We ran an estimate of the branch point (r2SCAN) on orthorhombic zinc monoarsenide and found that its branch-point energy relative to the valence band maximum is -0.12 eV.